Ta3V3SiGe2 (P-62m); PBEsol+SOC (remark: another spin order may be lower); magnetic moment: 2.70 μB/formula unit
Ba3CoFe2O9 (P63mc); r2SCAN; magnetic moment: 0.00 μB per formula unit
BaLa7Ti8Sb8O48 (C2); r2SCANh (remark: the magnetic order is undecided); total spin moment: 1.00 μB per formula unit
BaAgP (P63/mmc); r2SCAN+rVV10; net magnetic moment: 0.00 μB/formula unit
KBeP3O9 (P212121); r2SCAN+rVV10; magnetic moment: 0.00 μB per formula unit
LaRhH3 (Cmcm); r2SCAN; total magnetic moment per formula unit: 0.00 μB
Rb6BaSi8O20 (P4/mbm); r2SCAN; magnetic moment per formula unit: 0.00 μB
SmPd2P2 (I4/mmm); r2SCAN (remark: 4f moments left out); total magnetic moment: 0.00 μB/formula unit
GaGe14VO32 (Cm); r2SCAN+rVV10; total spin moment: 0.00 μB per formula unit
Mg3Ga3N5 (P2/m); HSE06; net magnetic moment: 0.00 μB per formula unit
CuMoTe2S6 (Pca21); r2SCAN+rVV10; net magnetic moment: 0.00 μB per formula unit
PbFeO(BO3) (Pnma); r2SCANh (remark: in its own antiferromagnetic order); total spin moment: 0.00 μB per formula unit
FeNiGe (P-62m); PBEsol (remark: other calculations of this phase find no net moment); magnetic moment: 2.12 μB per formula unit
ZnGa3TiN5 (C2221); r2SCAN; net moment per formula unit: 0.00 μB
Ti3Ir2CuGaAl2 (Amm2); r2SCAN; magnetic moment: 0.08 μB per formula unit
Fe7As17 (C2/m); r2SCAN (remark: the magnetic order is undecided); total spin moment per formula unit: 2.82 μB